Computed values

- trigonal AcPdBr (P3̄m1): r²SCAN+rVV10 shifted to the HSE06 gap refractive index at 589 nm (E ⊥ c) 2.54, refractive index along the c axis at 589 nm 2.61
- monoclinic Tb(SO₄)(OH) (P2₁/c): r²SCAN shifted to the HSE06 gap index of refraction for b-polarized light (589 nm) 1.71, refractive index at 589 nm nearly normal to the bc plane 1.72, n(589 nm) at 9° from c 1.72
- orthorhombic lithium zinc iodide (Pnma): r²SCAN shifted to the HSE06 gap + SOC refractive index n along [100] at λ = 589 nm 2.08, index of refraction for b-polarized light (589 nm) 2.08, refractive index along the c axis at 589 nm 2.12
- triclinic (NH₄)₂Zn₂P₆O₁₈·8H₂O (P1̄): r²SCAN+rVV10 shifted to the HSE06 gap n (λ = 589 nm, E at 44° to b) 1.52, n(589 nm) at 28° from c 1.54, n(589 nm) at 25° from the a axis 1.56
- monoclinic BaPdO₃ (C2/m): r²SCAN shifted to the HSE06 gap n(589 nm) at 4° from the a axis 2.70, index of refraction for b-polarized light (589 nm) 2.72, index of refraction at 589 nm almost perpendicular to the ab-plane 2.99
- tetragonal InRuSbO₆ (P4₂nm): r²SCAN shifted to the HSE06 gap refractive index at 589 nm (E ⊥ c) 2.31, refractive index along the c axis at 589 nm 2.52
- tetragonal Ba₃VO₅ (P4/ncc): r²SCAN+U shifted to the HSE06 gap refractive index at 589 nm (E ⊥ c) 1.96, refractive index along the c axis at 589 nm 1.99
- C7H13InO2 (P-1): r²SCAN+rVV10 shifted to the HSE06 gap n(589 nm) at 17° from the a axis 1.65, n(589 nm) at 31° from c 1.68, n (λ = 589 nm, E at 15° to b) 1.83
- monoclinic NaAuCl₆ (C2/m): r²SCAN+rVV10 shifted to the HSE06 gap n(589 nm) at 33° from the a axis 1.59, index of refraction for b-polarized light (589 nm) 1.95, n(589 nm) at 12° from c 2.06
- triclinic C₁₉H₁₃ClN₂O₂ (P1̄): r²SCAN+rVV10 shifted to the HSE06 gap n (λ = 589 nm, E at 36° to b) 1.91, n(589 nm) at 36° from c 1.99, n(589 nm) at 25° from the a axis 2.11
- CuZnCl3 (C2/m): r²SCAN+rVV10 shifted to the HSE06 gap n(589 nm) at 28° from c 1.82, n(589 nm) at 34° from the a axis 1.88, index of refraction for b-polarized light (589 nm) 1.88
- orthorhombic niobium oxyphosphate (Pnma): r²SCAN shifted to the HSE06 gap refractive index n along [100] at λ = 589 nm 2.04, index of refraction for b-polarized light (589 nm) 1.88, refractive index along the c axis at 589 nm 1.88
- trigonal Cs₃TlMn₂Cl₈ (P3̄m1): r²SCAN+U+rVV10 shifted to the HSE06 gap refractive index at 589 nm (E ⊥ c) 1.72, refractive index along the c axis at 589 nm 1.77
- orthorhombic FrPd₂F₅ (Imma): r²SCAN shifted to the HSE06 gap refractive index n along [100] at λ = 589 nm 1.79, index of refraction for b-polarized light (589 nm) 1.91, refractive index along the c axis at 589 nm 1.89
- rhombohedral TlYIn₂Br₆ (R3): r²SCAN+rVV10 shifted to the HSE06 gap refractive index at 589 nm (E ⊥ c) 2.22, refractive index along the c axis at 589 nm 2.17
- ScNbCo2Bi2 (Pmn21): r²SCAN shifted to the HSE06 gap refractive index n along [100] at λ = 589 nm 6.55, index of refraction for b-polarized light (589 nm) 6.61, refractive index along the c axis at 589 nm 6.58
- Ba2PoF2 (I4/mmm): r²SCAN+rVV10 shifted to the HSE06 gap refractive index at 589 nm (E ⊥ c) 2.36, refractive index along the c axis at 589 nm 2.19
- Co7O2(AsO6)(AsO4) (Imma): r²SCAN+U shifted to the HSE06 gap refractive index n along [100] at λ = 589 nm 2.05, index of refraction for b-polarized light (589 nm) 2.07, refractive index along the c axis at 589 nm 2.03
- trigonal RbMnPuCl₆ (P3̄1c): r²SCAN+U+rVV10 shifted to the HSE06 gap refractive index at 589 nm (E ⊥ c) 1.65, refractive index along the c axis at 589 nm 1.62
- orthorhombic CeAgPa₂O₈ (F222): r²SCAN shifted to the HSE06 gap refractive index n along [100] at λ = 589 nm 4.18, index of refraction for b-polarized light (589 nm) 2.67, refractive index along the c axis at 589 nm 2.74
- monoclinic Ca₄FeGa₃O₁₀ (P2₁/c): r²SCAN+U shifted to the HSE06 gap index of refraction at 589 nm almost perpendicular to the ab-plane 1.92, index of refraction for b-polarized light (589 nm) 1.94, n(589 nm) at 7° from the a axis 1.95
- monoclinic Na₃LiNiTeO₆ (C2): r²SCAN+U shifted to the HSE06 gap index of refraction at 589 nm almost perpendicular to the ab-plane 1.77, n(589 nm) at 4° from the a axis 1.82, index of refraction for b-polarized light (589 nm) 1.82
- monoclinic platinum(IV) sulfate (P2₁/c): r²SCAN+rVV10 shifted to the HSE06 gap n(589 nm) at 16° from the a axis 1.23, index of refraction for b-polarized light (589 nm) 1.78, n(589 nm) at 13° from c 2.21
- PbHg2S2I2 (P4/mbm): r²SCAN shifted to the HSE06 gap + SOC refractive index at 589 nm (E ⊥ c) 3.17, refractive index along the c axis at 589 nm 3.12